First-principles data

| Compound | Space group | Functional | Result |
|---|---|---|---|
| Sr2SiSe4 | P2_1/m | DFT (r2SCAN) | cell volume V (14 atoms) 393.7 Å³ |
| CaAg6Ga2 | P4/mmm | hybrid DFT (HSE06) | unit cell volume 174.4 Å³; number of atoms in the cell 9 |
| Ta7Fe3B8 | P6/mmm | DFT (r2SCAN) | cell volume V (Z = 1) 195.8 Å³; volume per atom 10.88 Å³ |
| L12 VNi3 | - | SevenNet-l3i5 (machine-learned potential) | unit cell volume 44.78 Å³; number of atoms in the cell 4 |
| La3GaIn2 | P4/mmm | BEEF-vdW | unit cell volume (Z = 1) 180.5 Å³ |
| MgGa2SiAs4 | Ama2 | DFT (r2SCAN) | volume of the unit cell (32 atoms) 741.6 Å³ |
| ZrAg2Zn | P4mm | DFT (r2SCAN) | volume of the unit cell 71.12 Å³; number of formula units Z 1 |
| Al13Ti3O21 | P-3 | DFT (r2SCAN) | unit cell volume (Z = 2) 662.3 Å³ |
| PbSnF8 | I-4 | r2SCAN+rVV10 | unit cell volume 242.8 Å³; number of atoms in the cell 20; volume per atom 12.14 Å³ |
| Cs3V2O3(O2)F5 | P-1 | DFT (r2SCAN) | cell volume (30 atoms) 585.9 Å³; volume per atom 19.53 Å³ |
| CaGa2B2O7 | R32 | SevenNet-l3i5 (machine-learned potential) | unit cell volume (hexagonal axes, 36 atoms) 510.5 Å³ |
| ZnTiTeO6 | P321 | DFT (r2SCAN) | volume of the unit cell 291.6 Å³; number of formula units Z 3 |
| ZnIn3SbTe4 | P1 | DFT (PBEsol) | volume of the conventional unit cell 299.6 Å³; number of formula units Z 1; volume per atom 33.29 Å³ |
| Sc8Si2N2Se3S | C2/m | BEEF-vdW | unit cell volume 577.6 Å³; number of atoms in the cell 32 |
| KInF3 | R3 | DFT (LDA) | cell volume V (hexagonal axes) 523.9 Å³; number of atoms in the cell 30 |
| MgZn4Se5 | I-4m2 | DFT (r2SCAN) | cell volume 468.3 Å³; number of formula units Z 2 |
| TaRu2Ag | I-4m2 | DFT (PBEsol) | conventional cell volume (Z = 2) 119.5 Å³; volume per atom 14.94 Å³ |
| Ni4Au | C2/m | r2SCAN+rVV10 | volume of the unit cell (Z = 2) 121.2 Å³ |
| Ti4ZnGeC2 | P-6m2 | DFT (PBE) | unit cell volume 109.5 Å³; number of atoms in the cell 8; volume per atom 13.69 Å³ |
| TiV2NbO8 | C2/m | DFT (PBE) | unit cell volume 258.3 Å³; number of atoms in the cell 24 |
| alpha-K2Hg3Sn2S8 | - | rev-vdW-DF2 | cell volume 1655 Å³; number of formula units Z 4; volume per atom 27.58 Å³ |
| Mg4Te3S | Cm | PET-OMAD-S (machine-learned potential) | volume of the conventional unit cell 483.9 Å³; number of formula units Z 2 |
| ZnMnSi2O6 | C2/c | r2SCAN+rVV10 | cell volume V (Z = 4) 452.8 Å³ |
| MgCdSe2O8 | C2/m | MACE-MPA-0 (machine-learned potential) | conventional cell volume 336.5 Å³; number of atoms in the cell 24; volume per atom 14.02 Å³ |